Compound & Space group & experiment & Theory & Isochoric heat capacity (50 K) [J/(mol K)] & Isochoric heat capacity (100 K) [J/(mol K)] & Isochoric heat capacity (200 K) [J/(mol K)] & Isochoric heat capacity (298 K) [J/(mol K)] & Isochoric heat capacity (600 K) [J/(mol K)] & Isochoric heat capacity (1000 K) [J/(mol K)] \\
\hline
TiW3 & Immm & - & r2SCAN & 22.0 & 59.2 & 86.0 & 93.2 & 98.0 & 99.2 \\
BaAu2SnS4 & C2221 & - & r2SCAN+rVV10 & 80.0 & 126.4 & 170.4 & 184.8 & 195.2 & 198.4 \\
magnesium oxide (MgO) & Ibam & MgO (Fm-3m): heat capacity = 37.8 J/(mol K) & r2SCAN & 1.6 & 8.6 & 26.2 & 36.2 & 45.8 & 48.4 \\
Ba3YIrO6 & R-3c & - & r2SCAN & 55 & 120 & 198 & 232 & 263 & 270 \\